Simulation summary

When PbHgOs4 in P-6m2, No. 187 is calculated with GGA-PBEsol (remark: another spin order may be lower), the total spin moment is 1.54 μB per formula unit.

We ran r2SCAN+rVV10 on Sr3SnN in Pm-3m (remark: the magnetic order is undecided) and found that its magnetic moment is 0.4 μB/formula unit.

We ran SCAN on VZr3Hf2N6 in P-62m, No. 189 (remark: another spin order may be lower) and found that its total spin moment per formula unit is 0.87 μB.

We ran r²SCAN on TiCr2In2S6 in C2/m, No. 12 and found that its net magnetic moment is 0.00 μB/formula unit.

We ran r²SCAN on Fr2Pu2O7 in C2/m and found that its magnetic moment is 4.00 μB per formula unit.

We ran HSE on FeNaGe2O6 in C2/c, No. 15 (remark: not the ground state) and found that its net moment per formula unit is 5.0 μB.

We ran r²SCAN on hexagonal LiIO3 and found that its net magnetic moment is 0.00 μB/formula unit.

When skutterudite Fe4EuSb12 is calculated with r²SCAN, the net magnetic moment is 0.00 μB per formula unit.

We ran r2SCAN+rVV10 on Bi2GaAsTe6 in R3 and found that its net moment is 0.00 μB/formula unit.

When Co4FeMn4Ti3Ge4 in R3m, No. 160 is calculated with r²SCAN, the total spin moment per formula unit is 4.02 μB.

We ran r2SCAN+rVV10 on AgSbTe in C2/m, No. 12 and found that its total magnetic moment is 0.00 μB per formula unit.

When Dy2H4S in R-3m, No. 166 is calculated with r2SCAN+rVV10 (remark: 4f moments left out), the total magnetic moment is 0.00 μB/formula unit.

When MgFe2O4 in P2/c is calculated with r²SCAN, the total spin moment per formula unit is 0.00 μB.

When CuCs2I2Br4 in I4/mmm, No. 139 is calculated with r2SCAN+rVV10, the total magnetic moment is 1.00 μB per formula unit.

When α-Zn3P2O8 is calculated with GGA-PBEsol, the total spin moment is 0.00 μB per formula unit.

When Os4FeWSc2B2 in P4/mbm, No. 127 is calculated with r²SCAN (remark: the magnetic order is undecided), the total spin moment per formula unit is 0.00 μB.

When Al3Nb2MgSc in P-6m2, No. 187 is calculated with r²SCAN, the net magnetic moment is 0.00 μB per formula unit.

When LuSeF in P4/nmm, No. 129 is calculated with r²SCAN, the net magnetic moment is 0.00 μB/formula unit.

We ran r²SCAN on Sr2PdO3 in Immm and found that its magnetic moment per formula unit is 0.00 μB.

When Y2NaKTe4 in R-3m, No. 166 is calculated with r2SCAN+rVV10, the total magnetic moment per formula unit is 0.00 Bohr magnetons.

We ran GGA-PBE on Hf2NbTiO8 in P-42m (remark: another spin order may be lower) and found that its total spin moment is 1.00 μB/formula unit.

We ran MVS on Ba2CoOsO6 in I4/mmm (remark: not the ground state; doubtful) and found that its total magnetic moment per formula unit is 1.0 Bohr magnetons.

When V2MnAg2SrO8 in C2/c, No. 15 is calculated with r2SCAN+U, the magnetic moment is 5.00 μB per formula unit.

When FeBaF4 in Cmc2_1, No. 36 is calculated with r2SCAN+U, the total magnetic moment is 0.00 μB per formula unit.